DFT results

DFT-PBE predicts that SnSi3 (space group C2) has a cell volume of 342.3 Å³ and a number of atoms in the cell of 16.
r2SCAN+SOC predicts that Li₃CuCl₄ (space group #160) has a cell volume V (hexagonal axes, 24 atoms) of 480.7 Å³.
GAM gives Ti₅W (space group #123) a volume of the conventional unit cell of 102.1 Å³ and a number of formula units Z of 1.
r2SCAN+rVV10 predicts that V₃S₂Te₄ (space group #156) (remark: doubtful) has a volume of the conventional unit cell (9 atoms) of 213.0 Å³.
MACE-MPA-0 (machine-learned potential) predicts that ordered Sc₀.₅Al₀.₅N (space group #33) has a cell volume V (16 atoms) of 198.0 Å³.
r2SCAN+rVV10 gives CdAl4Sb4S (space group R3m) a unit-cell volume (hexagonal axes) of 850.8 Å³ and a number of formula units Z of 3.
MACE-MPA-0 (machine-learned potential) gives MgHgSeTe (space group #156) a cell volume V (4 atoms) of 130.8 Å³.
r2SCAN+U predicts that LiTl₉Mn₃F₂₄ (space group #25) has a cell volume V of 625.3 Å³ and a number of formula units Z of 1.
TM gives Sb₂S₅ (space group #43) (remark: doubtful: it relaxed to a cell whose proportions differ from the given one's by over 8%) a volume of the unit cell (56 atoms) of 1980 Å³.
rigid-ion Morse (force field) gives ZrTi₃O₈ (space group #115) a cell volume of 146.6 Å³ and a number of formula units Z of 1.
DFT (r2SCAN) predicts that MgIr₃Al₂ (space group #65) has a conventional cell volume (Z = 2) of 164.6 Å³.
SCAN gives Ti3AlC2 (space group P63/mmc) a unit cell volume of 151.2 Å³ and a number of atoms in the cell of 12.